When Nb4Ru7Ge6 [Im-3m] is calculated with r2SCAN, the electric field gradient Vzz at Nb is 19.3 ×10²¹ V/m², the asymmetry parameter of the electric field gradient at Nb is 0.00, the magnitude of CQ(Nb) is 150 MHz, the highest ν_NQR(Nb) is 24.9 MHz, the electric field gradient Vzz at Ge is -0.36 ×10²¹ V/m² and the asymmetry parameter of the electric field gradient at Ge is 0.00.
When SrNi2P2 [P4/nmm] is calculated with r2SCAN, the electric field gradient Vzz at Sr is 0.56 ×10²¹ V/m², the asymmetry parameter of the electric field gradient at Sr is 0.00, the magnitude of CQ(Sr) is 4.13 MHz and the highest ν_NQR(Sr) is 0.688 MHz.
When C17H21N [P-1] is calculated with r2SCAN+rVV10, the electric field gradient Vzz at N is -10.9 ×10²¹ V/m², the asymmetry parameter of the electric field gradient at N is 0.03, the magnitude of CQ(N) is 5.39 MHz and the highest ν_NQR(N) is 4.09 MHz.
When Rb3Ca2PaS6 [C2/m] is calculated with r2SCAN+rVV10, the electric field gradient Vzz at Ca is 1.01 ×10²¹ V/m², the asymmetry parameter of the electric field gradient at Ca is 0.16, the magnitude of CQ(Ca) is 0.998 MHz, the highest ν_NQR(Ca) is 0.213 MHz, the electric field gradient Vzz at Pa is 9.67 ×10²¹ V/m² and the asymmetry parameter of the electric field gradient at Pa is 0.09.
We ran r2SCAN on CaPdCuGa [R3m] and found that its electric field gradient Vzz at Ga is 12.3 ×10²¹ V/m², its asymmetry parameter of the electric field gradient at Ga is 0.00, its magnitude of CQ(Ga) is 50.9 MHz and its highest ν_NQR(Ga) is 25.5 MHz.
We ran r2SCAN on CaLaAu2Zn2 [P-3m1] and found that its electric field gradient Vzz at Ca is -0.92 ×10²¹ V/m², its asymmetry parameter of the electric field gradient at Ca is 0.00, its magnitude of CQ(Ca) is 0.911 MHz, its highest ν_NQR(Ca) is 0.195 MHz, its electric field gradient Vzz at La is -5.73 ×10²¹ V/m² and its asymmetry parameter of the electric field gradient at La is 0.00.
When NbV5Mo6 [Immm] is calculated with r2SCAN, the electric field gradient Vzz at Nb is 0.82 ×10²¹ V/m², the asymmetry parameter of the electric field gradient at Nb is 0.90, the magnitude of CQ(Nb) is 6.33 MHz and the highest ν_NQR(Nb) is 0.982 MHz.
When Ca3Ni2Si7 [Cmmm] is calculated with r2SCAN, the electric field gradient Vzz at Ni is -1.79 ×10²¹ V/m², the asymmetry parameter of the electric field gradient at Ni is 0.39, the magnitude of CQ(Ni) is 6.99 MHz and the highest ν_NQR(Ni) is 3.58 MHz.
We ran r2SCAN on V4Ni5Rh4 [I4/m] and found that its electric field gradient Vzz at V is -2.00 ×10²¹ V/m², its asymmetry parameter of the electric field gradient at V is 0.76, its magnitude of CQ(V) is 2.52 MHz, its highest ν_NQR(V) is 0.506 MHz, its electric field gradient Vzz at Rh is -3.05 ×10²¹ V/m² and its asymmetry parameter of the electric field gradient at Rh is 0.86.
We ran r2SCAN on Ta2Co2GaSb [I-42d] and found that its electric field gradient Vzz at Sb is 2.82 ×10²¹ V/m², its asymmetry parameter of the electric field gradient at Sb is 0.00, its magnitude of CQ(Sb) is 37.0 MHz and its highest ν_NQR(Sb) is 11.1 MHz.
When Sr3Pt7Al2 [R-3m] is calculated with r2SCAN, the electric field gradient Vzz at Al is -3.02 ×10²¹ V/m², the asymmetry parameter of the electric field gradient at Al is 0.00, the magnitude of CQ(Al) is 10.7 MHz and the highest ν_NQR(Al) is 3.21 MHz.
When SrPd6SiAs3 [P-6m2] is calculated with r2SCAN, the electric field gradient Vzz at Sr is -2.37 ×10²¹ V/m², the asymmetry parameter of the electric field gradient at Sr is 0.00, the magnitude of CQ(Sr) is 17.5 MHz, the highest ν_NQR(Sr) is 2.91 MHz, the electric field gradient Vzz at Si is -0.76 ×10²¹ V/m² and the asymmetry parameter of the electric field gradient at Si is 0.00.